Simulation summary

When Al1 As1 Ga2 S3 (space group Cm) is calculated with DFT (LDA), the unit cell volume (Z = 2) is 299.9 Å³.
When Cu3 Lu1 O6 (space group C2/m) is calculated with r²SCAN+U+rVV10, the unit cell volume (20 atoms) is 220.4 Å³.